Zr6Pd7Ga16 in Fm-3m, No. 225, (100) surface
functional: r2SCAN
work function φ: 4.4 eV

MgY2HfO6 in R-3, No. 148
functional: MACE-MPA-0 (machine-learned potential)
C44: 44.92 GPa
Poisson's ratio (Voigt–Reuss–Hill average): 0.240
isotropic aggregate VP: 5.488 km s⁻¹
polycrystalline shear wave velocity: 3.208 km s⁻¹
Debye temperature derived from elastic moduli: 451.5 K

SiH3I in P21/c
functional: r²SCAN+rVV10
effective mass of electrons: 0.79 m₀

Pt2InAl in Pmmm, No. 47
functional: r2SCAN
free-carrier plasma energy without interband screening: 6.60 eV
lowest bare plasma energy over all polarisations: 5.38 eV
energy of the lowest-lying plasmon: 18.14 eV
localised surface plasmon Q factor (−ε1/ε2) for 633 nm light: 0.43
absorptance averaged over the solar spectrum in the opaque limit: 36 %
fraction of daylight transmitted by a 10-nm-thick film: 28 %

NaMg2MnBr8 in P2/m, No. 10
functional: r²SCAN+U+rVV10 shifted to the HSE06 gap
n(589 nm) at 17° from the a axis: 1.76
index of refraction for b-polarized light (589 nm): 1.98
refractive index at 15° from [001] at a wavelength of 589 nm: 1.86

In3Ga4BSb8 in P3m1, No. 156, [11-20] axis strained uniaxially by +2.4%
functional: r2SCAN
mean strain normal to the load axis: -0.580 %

amorphous Be0.6Ti0.4O1.4/gallium nitride stack
functional: r²SCAN with hybrid band edges
remark: a learned potential made the glass
valence band offset (barrier for holes): 1.203 eV

BaCo2P2 in I4/mmm, No. 139
functional: r2SCAN
formation enthalpy: -0.9 eV atom⁻¹

2H-MoS2 in P63/mmc, No. 194, sulfur vacancy
functional: r²SCAN+rVV10 with HSE06 band edges
zero-phonon transition energy for hole capture by the q = -1 defect: 0.96 eV
dFC (hole capture, initial charge state -1): 0.07 eV
vertical emission energy for radiative hole capture by the -1 state: 0.89 eV
PL FWHM (300 K, hole capture, initial charge -1): 0.14 eV

FeO in C2/m, No. 12
functional: r²SCAN+U
Fe–O nearest-neighbor distance: 2.14 Å

TaReC in P4/nmm, (110) surface
functional: r2SCAN
work function φ: 4.3 eV

Pt4GeSe5 in R-3m
functional: HSE06
calculated E_gap: 0.0 eV